Computed values

Task: estimate the r2SCAN result for tetragonal zinc diarsenide in I4<sub>1</sub>22, No. 98.
Answer: decomposition energy (negative if stable) 82 meV per atom

Task: estimate the PBEsol with the coupling to phonons result for cubic Ba<sub>2</sub>SrCa in Fm-3m, No. 225.
Answer: Sommerfeld constant γ 18.45 mJ/(mol K²)